Simulation summary

## V3P (Pm-3n)
HSE06 results
unit cell volume: 95.90 Å³
number of atoms in the cell: 8

## hexagonal HfCo7 (P-6m2, no. 187)
MACE-MPA-0 (machine-learned potential) results
unit cell volume (8 atoms): 95.94 Å³

## orthorhombic PtPdSb4 (Imma, no. 74)
PET-MAD-S 1.6 (machine-learned potential) results
remark: doubtful: it relaxed to a cell whose proportions differ from the given one's by over 8%
unit cell volume: 1162 Å³
number of atoms in the cell: 48
volume per atom: 24.20 Å³

## trigonal Mn2SeTe (P3m1, no. 156)
HSE06 results
remark: not the ground state
unit cell volume (4 atoms): 118.4 Å³
volume per atom: 29.61 Å³

## CuBiO2 (C2/m)
OFR2 results
unit cell volume (16 atoms): 269.5 Å³
volume per atom: 16.84 Å³

## orthorhombic VWOs (Pnma, no. 62)
r2SCAN results
unit cell volume: 173.3 Å³
number of atoms in the cell: 12

## tetragonal Lu15ScV16O64 (I-4m2, no. 119)
r2SCAN results
unit cell volume (192 atoms): 2435 Å³

## MnPbO3 (R3c)
PBEsol results
remark: not the ground state
unit cell volume (hexagonal axes): 336.6 Å³
number of formula units Z: 6